## trigonal ordered ZrPtSe₃.₅Te₀.₅ (P3m1, No. 156)
GFN1-xTB (tight binding) results
remark: doubtful: it relaxed to a cell whose proportions differ from the given one's by over 8%
cell volume (12 atoms): 259.5 Å³
volume per atom: 21.62 Å³

## orthorhombic VAuZn (Cmcm, No. 63)
r²SCAN results
unit cell volume: 181.2 Å³
number of formula units Z: 4

## orthorhombic Al₂NP (Pmc2₁, No. 26)
r²SCAN results
unit cell volume: 118.0 Å³
number of formula units Z: 2

## hexagonal Zn₂TiO₃ (P6̄m2, No. 187)
r2SCAN+U results
cell volume: 75.42 Å³
number of formula units Z: 1

## HfSnS4 (I-4)
GGA-PBE results
remark: doubtful: it relaxed to a cell whose proportions differ from the given one's by over 8%
conventional cell volume (12 atoms): 382.5 Å³

## baddeleyite-type titania
MACE-MPA-0 (machine-learned potential) results
conventional cell volume (Z = 4): 119.7 Å³

## tetragonal ZnAl₂SiSe₂ (I4̄m2, No. 119)
r2SCAN+rVV10 results
volume of the conventional unit cell (12 atoms): 276.4 Å³
volume per atom: 23.03 Å³

## Hf2NiGe2 (C2/m)
GGA-PBEsol results
conventional cell volume (20 atoms): 321.5 Å³

## monoclinic C₃H₉ClSn (P2₁/m, No. 11)
r2SCAN+D3(BJ)-ATM results
unit cell volume: 327.3 Å³
number of atoms in the cell: 28

## hexagonal diamond silicon (P6₃/mmc, No. 194)
PET-MAD-S 1.6 (machine-learned potential) results
unit cell volume: 80.85 Å³
number of atoms in the cell: 4

## trigonal NaIrS₂ (P3̄m1, No. 164)
PET-OMAD-S (machine-learned potential) results
unit-cell volume (4 atoms): 71.17 Å³

## InGeSiP (Pmm2)
r2SCAN+rVV10 results
conventional cell volume (Z = 3): 277.9 Å³

## orthorhombic ZrSnSe₄ (Imma, No. 74)
MACE-MPA-0 (machine-learned potential) results
volume of the conventional unit cell: 677.1 Å³
number of formula units Z: 4
volume per atom: 28.21 Å³

## tetragonal BiGeSbTe₄ (I4̄m2, No. 119)
PET-OMAD-S (machine-learned potential) results
unit cell volume: 442.5 Å³
number of atoms in the cell: 14
volume per atom: 31.61 Å³

## orthorhombic RbBa₂TaO₅ (Immm, No. 71)
SevenNet-l3i5 (machine-learned potential) results
volume of the unit cell: 332.3 Å³
number of formula units Z: 2

## orthorhombic Ca₂ZnNi₂ (Immm, No. 71)
r²SCAN results
cell volume (10 atoms): 189.2 Å³